With r2SCAN+rVV10, we obtain for CsPBr3 in P-1 a splitting of the top two valence bands of 0.32 eV.

Calculations on KLiZn2O3 in P4_2/mnm with r²SCAN yield a splitting of the top two valence bands of 0.00 eV.

Calculations on RbLiCeBr6 in P-31c with r2SCAN+rVV10 yield a splitting of the top two valence bands of 0.00 eV.

With r2SCAN+rVV10, we obtain for C13H14N3O4P in C2 a splitting of the top two valence bands of 0.00 eV.